r²SCAN gives Zr₅Ga₂Sb in I4/mcm an electronic density of states at the Fermi level N(EF) of 0.95 per eV per atom.